Simulation summary

Within r²SCAN+rVV10, La2AcIn (Cmcm) is found to have a volume of the unit cell (Z = 4) of 543.2 Å³.